| crystal | space group | system | functional | remark | result |
|---|---|---|---|---|---|
| RbK2LaBr6 | R3 | - | r²SCAN | - | lowest q = 0 optical phonon frequency ν_opt (minus sign if imaginary) 35.62 1/cm; one-third of the trace of the high-frequency dielectric tensor 2.548; long-wavelength index of refraction (isotropic average) 1.596; extraordinary minus ordinary refractive index -0.003 |
| MgRhPtAl | No. 216 | - | r²SCAN | - | real part of the dielectric function at 633 nm -3.8; Im(ε) at 633 nm 16 |
| SrMg2Hf2O7 | No. 139 | - | r²SCAN | - | density of states effective mass for electrons 1.0 m0; conduction band effective density of states N_c at 300 K 2.5e+19 per cm³; gap to the next-higher conduction band 0.00 eV; hole effective mass m_h* 1.8 m0; valence-band density-of-states effective mass 3.8 m0; effective DOS N_v (T = 300 K) 1.8e+20 per cm³ |
| YGaS3 | Ama2 | F on S's site, site 4b at 0.25 0.39 0.71, in the growth that favours it most | r2SCAN+rVV10 with HSE06 band edges | - | defect formation energy E^f for a mid-gap Fermi level 1.17 eV |
| Ba2SnPbO6 | No. 12 | uniaxial [100] strain of -2% | HSE06 | - | average volume per atom 15 Å³/atom |
| La2Pd3AgGe4 | No. 115 | - | r²SCAN | - | ω_p 4.74 eV; square root of the mean-square Fermi velocity 6.28 ×10⁵ m/s; bulk resistivity × electron mean free path 14.1 ×10⁻¹⁶ Ω m²; minimum plasma frequency 3.70 eV; largest intraband plasma frequency 5.19 eV; ρ × λ (best axis) 11.9 ×10⁻¹⁶ Ω m² |
| FeCo2B | No. 62 | evaluated at temperature T = 600 K | r²SCAN | metallic, and in good metals electrons carry most of the heat; the lattice part leaves out scattering by electrons, so may be too high | lattice thermal conductivity κ_L in the a direction 4.7 W m⁻¹ K⁻¹; κ_ph ∥ b 5.4 W m⁻¹ K⁻¹; c-axis lattice thermal conductivity 3.9 W m⁻¹ K⁻¹ |
| Ba6Ge2NF | No. 225 | - | r2SCAN+rVV10 | - | elastic stiffness constant C11 81.3 GPa; elastic stiffness constant C12 16.8 GPa; elastic stiffness constant C44 22.1 GPa |
| PbTi3O7 | No. 11 | point defect Sb_Ti (site 3 of 3), substituted fraction x = 1/12 | PBEsol | doubtful | total spin magnetic moment of the cell 0.331 μ_B; maximum local spin moment 0.037 μ_B |
| Zr3N2 | No. 166 | ε = +2.4% along [1-100], all other strain components zero | r²SCAN | - | mean distance to the closest neighbouring atom 2.300 angstrom; shortest N–neighbor distance in the first coordination shell 2.300 angstrom; largest N–ligand distance in the first coordination shell 2.347 angstrom |
| LiIn(IO3)4 | No. 2 | positive charge carriers (holes) | r2SCAN + spin-orbit coupling | The holes are so heavy that they may hop rather than move in bands, which the calculation assumes | 300 K Seebeck coefficient when doped to 1e+18 carriers per cubic centimeter 684 uV/K; 300 K Seebeck coefficient when doped to 1e+19 carriers per cubic centimeter 486 uV/K; 300 K Seebeck coefficient when doped to 1e+20 carriers per cubic centimeter 290 uV/K; 300 K Seebeck coefficient when doped to 1e+21 carriers per cubic centimeter 107 uV/K |
| CaScPdPt | No. 216 | - | r²SCAN | - | average Bader charge of Ca 1.32 e; average Bader charge of Sc 1.63 e; average Bader charge of Pd -1.18 e; average Bader charge of Pt -1.77 e |
| Sc6AlGaSi4 | No. 12 | +1.6% (001) biaxial strain | PBEsol | without LO-TO splitting | maximum zone-center phonon frequency (no LO-TO splitting) 385 1/cm |
| Sc2AlMoO6 | R3 | - | r2SCAN+U shifted to the HSE06 gap | - | refractive index in the long-wavelength limit 2.13; high-frequency relative permittivity 4.55; n(589 nm) 2.20; long-wavelength birefringence 0.061; optical anisotropy Δn (589 nm) 0.070; Abbe value 22 |
| ZnAlAsSe | R3m | F on Se's site, in the growth that favours it most | r2SCAN with HSE06 band edges | - | formation energy at the VBM for charge state +1 0.57 eV; formation energy at the VBM for charge state 0 2.71 eV; formation energy at the VBM for charge state -1 3.95 eV |
| RbTlZn2Br6 | No. 15 | - | r2SCAN+rVV10 | - | principal EFG component V_zz at the Rb site 1.65 ×10²¹ V/m²; rubidium electric field gradient (EFG) asymmetry parameter 0.94; Rb quadrupolar coupling magnitude 5.32 MHz; highest NQR transition frequency for Rb 3.03 MHz; principal EFG component V_zz at the Tl site 13.7 ×10²¹ V/m²; thallium electric field gradient (EFG) asymmetry parameter 0.06 |
| Ge(110)–Ca2N interface | - | - | r²SCAN | - | interfacial energy γ -0.14 J m⁻² |
| MnRuSi2 | No. 51 | - | r²SCAN | - | absorption cross section per unit volume of a small sphere in water from 400 to 700 nm 12 μm²/μm³; absorption cross section per unit volume of a small sphere in water from 700 to 1350 nm 8.7 μm²/μm³ |
| LaMg2Ga4 | Immm | - | r²SCAN | - | La 5d PDOS at E_F (states/eV/La atom) 0.73; La 4f PDOS at E_F (states/eV/La atom) 0.076; Ga 4s PDOS at E_F (states/eV/Ga atom) 0.026; Ga 4p PDOS at E_F (states/eV/Ga atom) 0.40 |
| L12 NbIr3(111)/monoclinic Ta2O5(100) interface | - | - | r2SCAN+rVV10 | - | shortest interfacial contact distance 2.00 angstrom; interface dipole barrier -0.30 eV |
| Cs4NpS4 | No. 121 | - | r2SCAN+rVV10 | - | average Bader charge of Cs 0.79 e; average Bader charge of Np 1.84 e; average Bader charge of S -1.25 e |
| CaNiH3 | Pm-3m | - | r²SCAN | - | K_0 101 GPa |
| Na3TlO2 | No. 62 | - | r²SCAN | - | calculated direct gap E_g^dir 2.67 eV; calculated E_g^SOC 2.22 eV |
| HfZrAl6 | No. 107 | - | r²SCAN | - | mean imaginary dielectric constant ε₂ due to interband transitions at wavelengths of 800 to 2500 nm 24 |